r2SCAN meta-GGA predicts that Na$_{3}$Ca$_{2}$BiO$_{6}$(010) (space group Fddd, orthorhombic) (terminated by O over Na$_{3}$Ca$_{2}$BiO$_{4}$) has a surface energy of 0.8 J/m². HSE06+D3 gives Cu2ZnTiTe4 (space group I-42m, No. 121) a formation energy of -0.3 eV per atom.